compound  space group  case  functional  average electron effective mass [m0]
Sr2BiBr  R-3m  -  r2SCAN+rVV10  0.24
ZnSnSbAs  R3m  -  r2SCAN+rVV10  0.17
ordered In1.5Ga0.5STe2  P1  -  DFT (PBEsol)  0.15
GeTiN2O  I4mm  -  DFT (r2SCAN)  0.28
AgCuAs2O6  C2/c  -  DFT (r2SCAN)  0.71
Pb4SrTe5  R-3m  -  DFT (PBEsol)  0.16
Ba2MgBi2  Cmc21  -2.4% uniaxial strain along [010], other dimensions held  DFT (r2SCAN)  0.14
Rb2Tl2PdO6  C2/m  -  DFT (r2SCAN)  0.56